hexagonal Ir3Co (P-6m2) by DFT-HSE06 (remark: other calculations of this phase find no net moment) -> net moment 2.93 μB per formula unit
FePtNi2 (Pmm2) by LAK (remark: another spin order may be lower) -> total magnetic moment per formula unit 5.30 μB
K3GdSb2O6 (P-3m1) by DFT-r2SCAN -> total magnetic moment per formula unit 7.00 μB
tetragonal NaOs2O5Cl2 (I4/mmm) by DFT-r2SCAN -> net moment 0.00 μB per formula unit
orthorhombic K3VF8 (Cmcm) by DFT-r2SCAN -> net moment 0.00 μB/formula unit
trigonal Gd2UO6 (P-3m1) by DFT-r2SCAN -> net magnetic moment 0.00 μB per formula unit
tetragonal Tl2MnCl2Br4 (I4/mmm) by r²SCAN+rVV10 (remark: other calculations of this phase find no net moment) -> magnetic moment per formula unit 3.00 μB
rhombohedral Ag4Cr3FeO8 (R-3m) by DFT-r2SCAN (remark: another spin order may be lower) -> net magnetic moment 4.0 μB/formula unit
Sr3TeO6 (P21/c) by r²SCAN+rVV10 -> net moment per formula unit 0.00 μB
hexagonal Y3Rh2Cd3 (P-62m) by DFT-r2SCAN -> total spin moment 0.00 μB/formula unit
hexagonal LuPd2Al3 (P6/mmm) by DFT-r2SCAN -> magnetic moment 0.00 μB/formula unit
double perovskite Ba2YOsO6 by DFT-HSE06 (remark: not the ground state) -> magnetic moment 3.0 μB/formula unit